Calculated properties

beryllium arsenide (BeAs₂) (P2₁/c), electron carriers by r2SCAN with spin–orbit coupling (remark: The undoped crystal's own electrons and holes change the coefficient by 10 μV/K or more up to 10¹⁸ per cm³ at 900 K, and the second set's often at heavier doping and lower temperature too. Those values hang on the gap, and on giving electrons and holes the same relaxation time. r2SCAN usually makes a gap too narrow. HSE06 gives these bands a gap of 1.40 eV) → Seebeck coefficient at 900 K (doping 1e+18 per cm³) -546 μV/K, Seebeck coefficient at 900 K (doping 1e+19 per cm³) -477 μV/K, Seebeck coefficient at 900 K (doping 1e+20 per cm³) -282 μV/K, Seebeck coefficient at 900 K (doping 1e+21 per cm³) -98 μV/K